First-principles data

We ran r2SCAN+D4 on bismuth aluminum bromide (BiAlBr₄) (P3₁) and found that its cell volume V is 624.1 Å³, its number of formula units Z is 3 and its volume per atom is 34.67 Å³.
When lanthanum yttrium scandium oxide (La₂YScO₆) (P3m1) is calculated with PBE, the cell volume V is 146.8 Å³ and the number of atoms in the cell is 10.
We ran r²SCAN on intermetallic Ba₃Mg₂Zn (P4/mmm) and found that its conventional cell volume is 233.7 Å³ and its number of formula units Z is 1.
When alpha-quartz silica is calculated with PET-OMat-S+D3(BJ) (machine-learned potential), the unit-cell volume (Z = 3) is 113.8 Å³ and the volume per atom is 12.65 Å³.
We ran MS1 on intermetallic MoNi (Pmma) and found that its cell volume is 51.13 Å³ and its number of atoms in the cell is 4.
We ran PBEsol on Cu4S2TeSe (P-6m2) and found that its cell volume V (8 atoms) is 129.2 Å³ and its volume per atom is 16.15 Å³.
We ran HSE06 on In₄N₃F₃ (I2₁3) and found that its conventional cell volume is 1123 Å³ and its number of formula units Z is 8.
When TlAg₂PS₄ (I-42m) is calculated with PBE, the conventional cell volume (16 atoms) is 375.9 Å³ and the volume per atom is 23.49 Å³.
We ran PET-OMat-S (machine-learned potential) on nickel palladium germanide (NiPdGe₂) (Pmn2₁) and found that its unit cell volume (Z = 2) is 121.8 Å³.
We ran SevenNet-l3i5 (machine-learned potential) on HfTiVN3 (P3m1) and found that its cell volume V (6 atoms) is 59.53 Å³ and its volume per atom is 9.921 Å³.
When InGa₅As₃P₃ (P3m1) is calculated with LDA, the volume of the unit cell (Z = 1) is 259.8 Å³ and the volume per atom is 21.65 Å³.
We ran r²SCAN on hafnium aluminum carbide (Hf₅Al₃C) (P6₃/mcm) and found that its unit-cell volume (18 atoms) is 324.4 Å³.
We ran r2SCAN+rVV10 on Ba2AgN (Cmcm) and found that its unit cell volume (16 atoms) is 440.6 Å³.
We ran r²SCAN on Dy2Mo3O12 (P-421m) and found that its unit cell volume (Z = 2) is 570.9 Å³ and its volume per atom is 16.79 Å³.
We ran r²SCAN on Mg₂SiGeSe₆ (R3) and found that its volume of the unit cell (hexagonal axes) is 656.8 Å³ and its number of formula units Z is 3.
We ran rev-vdW-DF2 on Ge₂Ga₂S₅ (P-3m1) and found that its conventional cell volume (Z = 1) is 173.7 Å³.
When intermetallic Ti₂Pb₃ (Fdd2) is calculated with PET-OMat-S (machine-learned potential), the cell volume V (Z = 8) is 964.9 Å³ and the volume per atom is 24.12 Å³.
We ran SevenNet-0+D3(BJ) (machine-learned potential) on C3H3N7O3 (P-1) (remark: doubtful: it relaxed to a cell whose proportions differ from the given one's by over 8%) and found that its conventional cell volume (32 atoms) is 365.2 Å³.
When aluminum (Al) (Fm-3m) is calculated with PBE, the conventional cell volume is 65.95 Å³, the number of atoms in the cell is 4 and the volume per atom is 16.49 Å³.
When zinc cyanamide (ZnCN₂) (P6₃/mmc) is calculated with r²SCAN, the cell volume (Z = 2) is 84.80 Å³.
We ran HSEsol on A15 Ta₃Sn and found that its unit cell volume is 145.1 Å³ and its number of formula units Z is 2.
When B₆NP₃Sb₂ (P3m1) is calculated with MACE-MPA-0 (machine-learned potential), the cell volume (12 atoms) is 153.8 Å³ and the volume per atom is 12.82 Å³.
When MoSbBr (P-6m2) is calculated with rev-vdW-DF2, the volume of the conventional unit cell (Z = 2) is 134.7 Å³.
When intermetallic AgInSn (Amm2) is calculated with PBEsol, the unit cell volume is 134.6 Å³, the number of atoms in the cell is 6 and the volume per atom is 22.43 Å³.
When C₈H₄N₂S₂ (P2₁/c) is calculated with SevenNet-0+D3(BJ) (machine-learned potential) (remark: doubtful: it relaxed to a cell whose proportions differ from the given one's by over 8%), the cell volume V is 367.4 Å³ and the number of atoms in the cell is 32.
When C₅H₅BrIN (P2₁/m) is calculated with r2SCAN+D3(BJ), the cell volume (Z = 2) is 375.7 Å³.
When K2Sn2O3 (Pmmn) is calculated with r2SCAN+rVV10, the conventional cell volume is 285.5 Å³ and the number of atoms in the cell is 14.
When Ti9Fe2Ru18B8 (P4/mbm) is calculated with r²SCAN, the unit cell volume is 913.9 Å³ and the number of formula units Z is 2.
When manganese rhodium sulfide (MnRh₅S) (P4/mmm) is calculated with r²SCAN, the unit-cell volume (Z = 1) is 97.72 Å³.
We ran r²SCAN on titanium gallium carbide (Ti₆Ga₂C) (P4/mmm) and found that its volume of the unit cell is 136.4 Å³, its number of formula units Z is 1 and its volume per atom is 15.16 Å³.
When barium silver gold oxide (Ba₂AgAuO₄) (C2/m) is calculated with CAM-B3LYP, the unit cell volume (16 atoms) is 289.5 Å³.
When intermetallic Al₄Ir₂CoNi (C2/m) is calculated with r²SCAN, the unit cell volume is 202.4 Å³ and the number of atoms in the cell is 16.